DFT results

[PBE+D3(BJ)] hcp silver [P63/mmc, no. 194]: volume of the conventional unit cell = 33.93 Å³, number of atoms in the cell = 2
[DFT (r2SCAN)] GeSi3Ti3Zr [Pm, no. 6]: unit cell volume (8 atoms) = 126.6 Å³, volume per atom = 15.82 Å³
[hybrid DFT (HSE06)] MoS6SrW [C2/c, no. 15]: unit-cell volume (Z = 4) = 850.2 Å³
[MACE-MPA-0+D3(BJ) (machine-learned potential)] BaMg2Pb3S6 [C2/m, no. 12]: cell volume (24 atoms) = 576.2 Å³
[PBE+D3(BJ)] Ti2Pt2SSe7 [P3m1]: conventional cell volume (12 atoms) = 244.6 Å³
[DFT (PBEsol)] S2SnTe2W [Imm2, no. 44]: unit cell volume = 662.3 Å³, number of formula units Z = 4
[PET-OMAD-S (machine-learned potential)] Ge2MgN4Sn [Cm, no. 8]: unit cell volume (16 atoms) = 213.1 Å³, volume per atom = 13.32 Å³
[DFT (LDA)] Cu3AsSe4 [I-42m]: unit cell volume (Z = 2) = 339.1 Å³, volume per atom = 21.19 Å³
[DFT (r2SCAN)] LaCuGa3 [I-4m2]: unit cell volume (10 atoms) = 190.3 Å³
[DFT (PBEsol)] PdSn4 [Ccce]: volume of the unit cell = 471.2 Å³, number of formula units Z = 4
[DFT (PBE)] CuMn [R-3m, no. 166] (remark: not the ground state): unit-cell volume (hexagonal axes, 6 atoms) = 73.79 Å³
[PET-MAD-S 1.6 (machine-learned potential)] AuIn3Sb4 [P4/mmm, no. 123]: volume of the conventional unit cell = 215.3 Å³, number of atoms in the cell = 8, volume per atom = 26.91 Å³
[DFT (r2SCAN)] Am2O7Ti2 [Cmc21, no. 36]: conventional cell volume (44 atoms) = 537.2 Å³
[DFT (PBEsol)] K2Ag4Cl4IBr [Pm]: volume of the conventional unit cell (12 atoms) = 347.9 Å³
[DFT (PBE)] BrCdHgS [Cmmm, no. 65]: cell volume = 944.0 Å³, number of atoms in the cell = 32, volume per atom = 29.50 Å³
[GFN1-xTB (tight binding)] silver chloride [P63mc, no. 186]: unit-cell volume (Z = 2) = 110.7 Å³